* PtPdSi2 [Pmc21]: optB88-vdW unit cell volume 124.1 Å³, number of atoms in the cell 8
* SiO$_{2}$ [P-3m1, trigonal]: rev-vdW-DF2 unit cell volume (3 atoms) 28.66 Å³
* BaCu(SeO4)2 [P-1]: r2SCAN unit cell volume 165.8 Å³, number of formula units Z 1
* Mo [Im-3m, cubic]: AM05 unit cell volume 30.46 Å³, number of atoms in the cell 2
* rhombohedral TiBaO$_{3}$: vdW-DF-cx unit cell volume (hexagonal axes) 192.9 Å³, number of atoms in the cell 15
* Cr2Ir2CoNi [Pm]: PBEsol unit cell volume 70.77 Å³, number of formula units Z 1
* Mg$_{6}$Li [R-3, rhombohedral]: r2SCAN unit cell volume (hexagonal axes) 460.1 Å³, number of formula units Z 3, volume per atom 21.91 Å³
* Ga2AlN3 [P3m1]: CHGNet 0.3.0+D3(BJ) (machine-learned potential) unit cell volume 133.1 Å³, number of formula units Z 2
* YCaSeS [R3m, rhombohedral]: r²SCAN+SOC unit cell volume (hexagonal axes, 12 atoms) 279.2 Å³
* Ca$_{2}$NaRbI$_{6}$ [R-3, rhombohedral]: r²SCAN+rVV10 unit cell volume (hexagonal axes) 2546 Å³, number of formula units Z 6
* Zn$_{3}$Ag$_{7}$ [C2/m, monoclinic]: r2SCAN unit cell volume (Z = 2) 326.2 Å³
* InIrO4 [P21/c]: r2SCAN unit cell volume (12 atoms) 141.1 Å³
* Mo$_{2}$CSi [Imm2, orthorhombic]: r²SCAN+rVV10+SOC unit cell volume (8 atoms) 95.19 Å³
* monoclinic WO$_{2}$: revTPSS unit cell volume 133.9 Å³, number of formula units Z 4
* Hg$_{2}$CdS$_{3}$ [Cc, monoclinic]: Stillinger-Weber (force field) unit cell volume 600.7 Å³, number of formula units Z 4, volume per atom 25.03 Å³
* CuFeSr$_{2}$O$_{4}$ [C2/m, monoclinic]: PBEsol unit cell volume 473.0 Å³, number of atoms in the cell 32, volume per atom 14.78 Å³